Compound, Symmetry, Case, Theory, Remark, Result, expt.
tetragonal Sc₂MgAu₂, P4/mbm, -, r2SCAN, -, interband imaginary permittivity ε″ at 3 eV 6.8; interband imaginary permittivity ε″ at 5 eV 8.7, -
monoclinic CH₄N₅Cl, Cc, -, r2SCAN+rVV10, -, VB1–VB2 splitting 0.00 eV, -
C3H9AlCl3P, P21/m, -, r2SCAN + spin-orbit coupling, -, spin-orbit-induced spin splitting in the valence band 0.00 meV; linear-in-k valence-band spin-splitting parameter 0.00 eV Å; conduction-band spin splitting 0.00 meV; spin-splitting coefficient α for conduction electrons 0.00 eV Å, -
trigonal neodymium oxycyanamide, P3̄m1, mobile holes (h⁺), HSE06, -, peak relaxation-time-normalized power factor at 300 K 20 ×10¹⁰ W/(m K² s); peak relaxation-time-normalized power factor at 600 K 43 ×10¹⁰ W/(m K² s); peak relaxation-time-normalized power factor at 900 K 55 ×10¹⁰ W/(m K² s), -
trigonal Sr₂YbS₃, P3̄m1, -, r2SCAN+rVV10, -, volume per atom 25.1 Å³ per atom, -
4H-BaRhO3, P63/mmc, -, r2SCAN, -, fractional change in magnetic moment per fractional change in volume 0.09; bulk modulus 121 GPa, -
zinc monoselenide, -, complex of zinc-site lithium and a hydrogen interstitial defect, HSE06, shallow levels aren't counted, most positive stable net charge 0 e; most negative stable charge state -2 e, -
alpha-sodium aluminium hydride, -, -, r2SCAN, -, density 1.32 g cm⁻³; formation energy with respect to competing phases -14 meV/atom; cohesive energy per atom 2.54 eV atom⁻¹, density 1.27 g/cm³
CdSnSbAs, I212121, -, HSE06 + spin-orbit coupling, -, Seebeck coefficient at zero doping and 300 K with 1/τ(E) ∝ DOS(E) -48 μV/K; Seebeck coefficient at zero doping and 600 K with 1/τ(E) ∝ DOS(E) -35 μV/K; Seebeck coefficient at zero doping and 900 K with 1/τ(E) ∝ DOS(E) -30 μV/K, -
tetragonal Fe₄IrGa, P4/mmm, -, r2SCAN, -, interband imaginary permittivity ε″ at 0.5 eV 63; interband imaginary permittivity ε″ at 0.75 eV 35; interband imaginary permittivity ε″ at 1 eV 34; interband imaginary permittivity ε″ at 1.25 eV 32; interband imaginary permittivity ε″ at 1.5 eV 28; interband imaginary permittivity ε″ at 2 eV 23, -
α-mercury diiodide, P4₂/nmc, -, r2SCAN+rVV10, -, ΔE_hull 0.0 meV/atom; cohesive energy per atom 1.54 eV atom⁻¹; density 6.25 g cm⁻³; formation enthalpy with spin-orbit coupling -0.329 eV atom⁻¹, "cohesive energy 1.31 eV per atom (heats of formation), density 6271 kg/m³, formation enthalpy -105.4 kJ/mol (tetragonal, 298 K)"
Ruddlesden-Popper Sr₃Mn₂O₇, -, (001) slab, r2SCAN, -, surface energy σ 0.63 J m⁻², -
K2BaSrO3, R3m, no spin, r2SCAN, -, calculated band gap 2.35 eV, -
scheelite-type europium(II) tungstate, -, -, PBE+D3, D3 may have made this false, formation energy per atom -2.68 eV atom⁻¹, -
monoclinic CaBi, C2/m, -, r2SCAN+rVV10, -, DOS(EF) (with SOC) 0.21 per eV per atom, -
monoclinic C₇H₄N₂O₂Se, P2₁, -, r2SCAN+rVV10, -, K/μ 2.22; longitudinal wave speed cL 3.42 km/s; transverse wave speed cT 1.81 km/s; average sound velocity 2.03 km/s; ΘD 267 K; amorphous limit of the lattice thermal conductivity 0.77 W/m·K, -